When NbI3 [C2/m] is calculated with r²SCAN+rVV10, the hole mass (along c) is 0.32 m_e, the hole mass (along b) is 3.7 m_e and the hole mass (along a) is 6.5 m_e.
When MgAgGa6 [Cmmm] is calculated with DFT-r2SCAN, the interband ε2 (3 eV) is 6.6 and the interband ε2 (5 eV) is 1.7.
When N vacancy in Zn2TaN3 [Cmc21] (site 8b at 0.16 0.17 0.38) is calculated with DD-RSH-CAM, the transition level above valence band (+3/+2) is 0.27 eV, the transition level below conduction band (+3/+2) is 3.78 eV, the transition level above valence band (+2/+1) is 0.96 eV, the transition level below conduction band (+2/+1) is 3.08 eV, the transition level above valence band (+1/0) is 2.88 eV and the transition level below conduction band (+1/0) is 1.17 eV.
When Fe2CsAs2 [I4/mmm, #139] is calculated with DFT-r2SCAN, the bulk modulus is 35 GPa.